DFT results

Nb6Al2InC3 (Cm) | BEEF-vdW | volume of the conventional unit cell: 362.5 Å³ | number of formula units Z: 2
WMoCo<sub>3</sub>Al<sub>3</sub> (Pmm2, orthorhombic) | HSE06 | volume of the conventional unit cell: 108.8 Å³ | number of formula units Z: 1
TiTaCu<sub>6</sub> (Pmm2, orthorhombic) | r2SCAN | volume of the conventional unit cell (Z = 1): 102.9 Å³ | volume per atom: 12.86 Å³
CaZn<sub>5</sub>B<sub>2</sub>N<sub>6</sub> (I4/mmm, tetragonal) | MACE-MPA-0 (machine-learned potential) | volume of the conventional unit cell: 324.1 Å³ | number of formula units Z: 2
UCoSn5 (P4/mmm) | r2SCAN (remark: doubtful) | volume of the conventional unit cell: 161.1 Å³ | number of atoms in the cell: 7
NbMoSe<sub>4</sub> (C2/m, monoclinic) | rVV10 | volume of the conventional unit cell: 529.2 Å³ | number of atoms in the cell: 24 | volume per atom: 22.05 Å³
Nb2Mo3Ru3 (Cmmm) | PET-OMat-S (machine-learned potential) | volume of the conventional unit cell (16 atoms): 251.4 Å³
MnCuFe<sub>8</sub>Pd<sub>4</sub>Ni<sub>2</sub> (I4/mmm, tetragonal) | PET-OMat-S (machine-learned potential) | volume of the conventional unit cell (32 atoms): 406.8 Å³
Cs<sub>2</sub>CrF<sub>6</sub> (Fm-3m, cubic) | PBEsol | volume of the conventional unit cell (36 atoms): 705.3 Å³
CsRb<sub>2</sub>MnO<sub>4</sub> (I-42m, tetragonal) | PET-OMat-S (machine-learned potential) | volume of the conventional unit cell: 362.0 Å³ | number of formula units Z: 2
CSi<sub>3</sub> (P3m1, trigonal) | LAK | volume of the conventional unit cell (8 atoms): 120.7 Å³
yttrium orthoaluminate (R-3c, rhombohedral) | PBEsol | volume of the conventional unit cell (hexagonal axes): 301.4 Å³ | number of formula units Z: 6